compound	space group	functional	remark	result
Mg3MnI8	R-3m	r2SCAN+U+rVV10	-	cell volume (hexagonal axes, Z = 3) 1234 Å³
Al3NPSb	Cm	GGA-PBEsol	-	volume of the conventional unit cell (12 atoms) 220.4 Å³; volume per atom 18.36 Å³
HfMoTc2	Fm-3m	GGA-PBEsol	-	cell volume 250.2 Å³; number of formula units Z 4
Ni2CrOsO6	R3	r2SCAN+U	-	conventional cell volume (hexagonal axes, 30 atoms) 302.4 Å³
MnPd3Ni4	I4/mmm	HISS	doubtful	cell volume (16 atoms) 221.3 Å³; volume per atom 13.83 Å³
ZrGeSb	P4/nmm	GGA-PBEsol	-	conventional cell volume (6 atoms) 122.9 Å³; volume per atom 20.48 Å³
SrCaSe2	P63/mmc	r2SCAN+rVV10	-	unit cell volume 224.5 Å³; number of formula units Z 2; volume per atom 28.06 Å³
HfWMo2S8	C2	rVV10	-	unit cell volume 468.3 Å³; number of formula units Z 2; volume per atom 19.51 Å³
InGa3AlAs5	Imm2	PET-OMat-S (machine-learned potential)	-	conventional cell volume 497.4 Å³; number of atoms in the cell 20
Cu2InScO4	P2/m	GGA-PBE	-	volume of the unit cell (8 atoms) 110.7 Å³
BeGeF4	Pmn21	GGA-PBEsol	-	volume of the conventional unit cell (12 atoms) 164.9 Å³
NiMnSb	I-4m2	PET-OMat-S (machine-learned potential)	not the ground state	unit cell volume 103.5 Å³; number of atoms in the cell 6
LaYCu2O2Te2	P4mm	MACE-MPA-0 (machine-learned potential)	-	cell volume 158.0 Å³; number of atoms in the cell 8; volume per atom 19.75 Å³
GePb2C2Sn	P3m1	PET-MAD-S 1.6 (machine-learned potential)	-	volume of the unit cell 129.5 Å³; number of atoms in the cell 6
MoFeB2	Pnma	r²SCAN	-	unit cell volume (16 atoms) 146.6 Å³
Hg3Zn5S6Se2	P3m1	Stillinger-Weber (force field)	-	volume of the conventional unit cell 358.3 Å³; number of formula units Z 1
EuCO3	P63mc	r2SCAN+rVV10	-	unit cell volume (Z = 2) 125.4 Å³
BiNbO4	Pnc2	r²SCAN	-	unit cell volume 164.5 Å³; number of atoms in the cell 12; volume per atom 13.71 Å³
B20 CoSi	-	r²SCAN	-	unit cell volume 84.21 Å³; number of atoms in the cell 8
YGaGe	P3m1	SevenNet-l3i5 (machine-learned potential)	-	volume of the unit cell 63.70 Å³; number of formula units Z 1
Ba6AuI3Br2	C2/m	r2SCAN+rVV10	-	volume of the conventional unit cell (Z = 2) 948.7 Å³; volume per atom 39.53 Å³
NbSi5C6	P3m1	GFN1-xTB (tight binding)	-	volume of the conventional unit cell 140.3 Å³; number of formula units Z 1
GeSiO4	P21/c	r²SCAN	-	cell volume V (12 atoms) 102.3 Å³
sarcopside-type Ni3P2O8	-	PBE+U	-	volume of the conventional unit cell (26 atoms) 286.3 Å³; volume per atom 11.01 Å³